According to DFT (r2SCAN), CaLiF3 [Pm-3m] has a net magnetization of 0.00 μB/atom.
According to DFT (r2SCAN), MoNaSi2O6 [C2/c] has a net magnetization of 0.00 μB/atom.
At the DFT (r2SCAN) level, ZnPd2Sr2 [Immm] shows a net magnetization of 0.00 μB/atom.
According to DFT (PBE), L12 Ni3Si has a net magnetization of 0.00 μB/atom.
At the DFT (PBE) level, Ta2RuS2 [I4/mmm] shows a net magnetization of 0.00 μB/atom.
According to DFT (r2SCAN), TiVC [R3m] has a net magnetization of 0.00 μB/atom.
At the DFT (r2SCAN) level, BaEuF4 [R-3m] (remark: the magnetic order is undecided) shows a net magnetization of 1.17 μB/atom.
According to DFT (r2SCAN), Bi2Li [P4/mmm] has a net magnetization of 0.00 μB/atom.
According to DFT (r2SCAN), Sn2Pd2Mg [P-4m2] has a net magnetization of 0.00 μB/atom.
At the DFT (PBE) level, K2FeF5 [C2/m] shows a net magnetization of 0.00 μB/atom.
According to hybrid DFT (HSE06), BeNaH3 [Immm] has a net magnetization of 0.00 μB/atom.
According to DFT (r2SCAN), Rb2BiCl4 [I4/mcm] has a net magnetization of 0.00 μB/atom.